According to HSE06 hybrid DFT, C8H14N4S (P-1) has a theoretical band-gap energy of 4.48 eV.